First-principles data

Within r²SCAN, Ta8B11 in Imm2 is found to have a volume-normalised absorption cross-section of a small spherical particle in water over 400–700 nm of 12 μm²/μm³ and a volume-normalised absorption cross-section of a small spherical particle in water over 700–1350 nm of 5.2 μm²/μm³.
HfCu4Sn in F-43m was studied in r²SCAN, where its volume-normalised absorption cross-section of a small spherical particle in water over 400–700 nm equals 14 μm²/μm³ and its volume-normalised absorption cross-section of a small spherical particle in water over 700–1350 nm equals 3.2 μm²/μm³.
ZrNbGe in I4/mmm was studied in r²SCAN, where its volume-normalised absorption cross-section of a small spherical particle in water over 400–700 nm equals 14 μm²/μm³ and its volume-normalised absorption cross-section of a small spherical particle in water over 700–1350 nm equals 4.8 μm²/μm³.
Within r²SCAN, IrPtB in Fdd2 is found to have a volume-normalised absorption cross-section of a small spherical particle in water over 400–700 nm of 16 μm²/μm³ and a volume-normalised absorption cross-section of a small spherical particle in water over 700–1350 nm of 5.0 μm²/μm³.
Within r²SCAN, SrAuSn3 in Cmmm is found to have a volume-normalised absorption cross-section of a small spherical particle in water over 400–700 nm of 19 μm²/μm³ and a volume-normalised absorption cross-section of a small spherical particle in water over 700–1350 nm of 4.9 μm²/μm³.
La3ThPa2N6 in C2/m was studied in r²SCAN, where its volume-normalised absorption cross-section of a small spherical particle in water over 400–700 nm equals 25 μm²/μm³ and its volume-normalised absorption cross-section of a small spherical particle in water over 700–1350 nm equals 12 μm²/μm³.
Ca2Au4Zn3 in Cmce was studied in r²SCAN, where its volume-normalised absorption cross-section of a small spherical particle in water over 400–700 nm equals 22 μm²/μm³ and its volume-normalised absorption cross-section of a small spherical particle in water over 700–1350 nm equals 3.2 μm²/μm³.
LaCu9Ag2 in R-3m was studied in r²SCAN, where its volume-normalised absorption cross-section of a small spherical particle in water over 400–700 nm equals 19 μm²/μm³ and its volume-normalised absorption cross-section of a small spherical particle in water over 700–1350 nm equals 4.0 μm²/μm³.
Within r²SCAN, LaTiN2 in P4/nmm is found to have a volume-normalised absorption cross-section of a small spherical particle in water over 400–700 nm of 19 μm²/μm³ and a volume-normalised absorption cross-section of a small spherical particle in water over 700–1350 nm of 9.3 μm²/μm³.
Ca4ScTe5 in I4/mmm was studied in r²SCAN+rVV10, where its volume-normalised absorption cross-section of a small spherical particle in water over 400–700 nm equals 3.0 μm²/μm³ and its volume-normalised absorption cross-section of a small spherical particle in water over 700–1350 nm equals 4.9 μm²/μm³.
Within r²SCAN, Hf2FeIr in P4/mmm is found to have a volume-normalised absorption cross-section of a small spherical particle in water over 400–700 nm of 13 μm²/μm³ and a volume-normalised absorption cross-section of a small spherical particle in water over 700–1350 nm of 6.7 μm²/μm³.
Ni8Al2Sn in C2/m was studied in r²SCAN, where its volume-normalised absorption cross-section of a small spherical particle in water over 400–700 nm equals 23 μm²/μm³ and its volume-normalised absorption cross-section of a small spherical particle in water over 700–1350 nm equals 4.8 μm²/μm³.
Within r²SCAN, Y2Cu3Ga5 in P-4m2 is found to have a volume-normalised absorption cross-section of a small spherical particle in water over 400–700 nm of 17 μm²/μm³ and a volume-normalised absorption cross-section of a small spherical particle in water over 700–1350 nm of 6.6 μm²/μm³.
Zr4GaGe in P4/mcc was studied in r²SCAN, where its volume-normalised absorption cross-section of a small spherical particle in water over 400–700 nm equals 16 μm²/μm³ and its volume-normalised absorption cross-section of a small spherical particle in water over 700–1350 nm equals 6.1 μm²/μm³.
Within r²SCAN, Y2Mg3Ag2 in C2/m is found to have a volume-normalised absorption cross-section of a small spherical particle in water over 400–700 nm of 25 μm²/μm³ and a volume-normalised absorption cross-section of a small spherical particle in water over 700–1350 nm of 5.0 μm²/μm³.
Within r²SCAN, TiNbGa6 in P4/mmm is found to have a volume-normalised absorption cross-section of a small spherical particle in water over 400–700 nm of 6.1 μm²/μm³ and a volume-normalised absorption cross-section of a small spherical particle in water over 700–1350 nm of 3.0 μm²/μm³.
NbCoNiZn in F-43m was studied in r²SCAN, where its volume-normalised absorption cross-section of a small spherical particle in water over 400–700 nm equals 9.1 μm²/μm³ and its volume-normalised absorption cross-section of a small spherical particle in water over 700–1350 nm equals 2.5 μm²/μm³.
NdCu4Au in F-43m was studied in r²SCAN, where its volume-normalised absorption cross-section of a small spherical particle in water over 400–700 nm equals 14 μm²/μm³ and its volume-normalised absorption cross-section of a small spherical particle in water over 700–1350 nm equals 9.5 μm²/μm³.
Within r²SCAN, Mn8Ru in I4/mmm is found to have a volume-normalised absorption cross-section of a small spherical particle in water over 400–700 nm of 11 μm²/μm³ and a volume-normalised absorption cross-section of a small spherical particle in water over 700–1350 nm of 3.8 μm²/μm³.
SmRhIn in P-62m was studied in r²SCAN, where its volume-normalised absorption cross-section of a small spherical particle in water over 400–700 nm equals 15 μm²/μm³ and its volume-normalised absorption cross-section of a small spherical particle in water over 700–1350 nm equals 6.6 μm²/μm³.
Within r²SCAN, YRhBi in P-62m is found to have a volume-normalised absorption cross-section of a small spherical particle in water over 400–700 nm of 11 μm²/μm³ and a volume-normalised absorption cross-section of a small spherical particle in water over 700–1350 nm of 4.7 μm²/μm³.
Within r²SCAN, Cu10Ge3 in P63/m is found to have a volume-normalised absorption cross-section of a small spherical particle in water over 400–700 nm of 16 μm²/μm³ and a volume-normalised absorption cross-section of a small spherical particle in water over 700–1350 nm of 4.3 μm²/μm³.
Mg3Ir3Ga2 in Immm was studied in r²SCAN, where its volume-normalised absorption cross-section of a small spherical particle in water over 400–700 nm equals 19 μm²/μm³ and its volume-normalised absorption cross-section of a small spherical particle in water over 700–1350 nm equals 5.3 μm²/μm³.
Ca3Ni2Ga3 in Cmcm was studied in r²SCAN, where its volume-normalised absorption cross-section of a small spherical particle in water over 400–700 nm equals 25 μm²/μm³ and its volume-normalised absorption cross-section of a small spherical particle in water over 700–1350 nm equals 5.7 μm²/μm³.
Y2MgZr3N6 in C2/m was studied in r²SCAN, where its volume-normalised absorption cross-section of a small spherical particle in water over 400–700 nm equals 9.8 μm²/μm³ and its volume-normalised absorption cross-section of a small spherical particle in water over 700–1350 nm equals 32 μm²/μm³.
Within r²SCAN, Ta2NbW in P4/mmm is found to have a volume-normalised absorption cross-section of a small spherical particle in water over 400–700 nm of 14 μm²/μm³ and a volume-normalised absorption cross-section of a small spherical particle in water over 700–1350 nm of 5.1 μm²/μm³.
Within r²SCAN, Na3Zn4F12 in Im-3 is found to have a volume-normalised absorption cross-section of a small spherical particle in water over 400–700 nm of 3.8 μm²/μm³ and a volume-normalised absorption cross-section of a small spherical particle in water over 700–1350 nm of 5.9 μm²/μm³.
Chevrel-phase SrMo6S8 was studied in r²SCAN, where its volume-normalised absorption cross-section of a small spherical particle in water over 400–700 nm equals 6.9 μm²/μm³ and its volume-normalised absorption cross-section of a small spherical particle in water over 700–1350 nm equals 1.4 μm²/μm³.
Within r²SCAN, Pd12CuBi3 in P4/mmm is found to have a volume-normalised absorption cross-section of a small spherical particle in water over 400–700 nm of 12 μm²/μm³ and a volume-normalised absorption cross-section of a small spherical particle in water over 700–1350 nm of 3.2 μm²/μm³.
HfPd9Ag2 in P4/mmm was studied in r²SCAN, where its volume-normalised absorption cross-section of a small spherical particle in water over 400–700 nm equals 16 μm²/μm³ and its volume-normalised absorption cross-section of a small spherical particle in water over 700–1350 nm equals 4.6 μm²/μm³.
Within r²SCAN, TaW2Mo8 in C2/m is found to have a volume-normalised absorption cross-section of a small spherical particle in water over 400–700 nm of 9.5 μm²/μm³ and a volume-normalised absorption cross-section of a small spherical particle in water over 700–1350 nm of 4.3 μm²/μm³.
Within r²SCAN+rVV10, HfSnBi in P4/nmm is found to have a volume-normalised absorption cross-section of a small spherical particle in water over 400–700 nm of 9.5 μm²/μm³ and a volume-normalised absorption cross-section of a small spherical particle in water over 700–1350 nm of 5.8 μm²/μm³.